Computed values

Crystal, Symmetry, Method, Formation energy from the elements [eV atom⁻¹]
Ba2RhCu3Sb4, P-4m2, DFT-r2SCAN, -0.56